First-principles data

| compound | symmetry | system | theory | remark | result |
|---|---|---|---|---|---|
| CoSi(100) [P213] on a RuSe2(100) [Pa-3] substrate | - | - | r²SCAN+rVV10 | - | shortest distance across the interface 2.18 Å; potential step due to the interface dipole 0.06 eV |
| triclinic C7H7NO6Sr | #2 | O vacancy defect (VO), site 2i at 0.35 0.85 0.47, in equilibrium with the phases into which the crystal would decompose | r²SCAN+rVV10 with HSE06 band edges | - | defect formation energy ΔHD,q (q = +2, EF = EV) -3.13 eV; defect formation energy ΔHD,q (q = +1, EF = EV) -0.34 eV; defect formation energy ΔHD,q (q = 0, EF = EV) 1.07 eV |
| amorphous 56.2Ta2O5–43.8ZrO2 (mol%) | - | - | r²SCAN | a learned potential made the glass | static relative permittivity 20.202 |
| cubic Os2Zr4C | #227 | - | r²SCAN | - | reflectance at 450 nm 50 %; reflectance at 550 nm 57 %; reflectance at 633 nm 60 %; reflectance at 650 nm 60 % |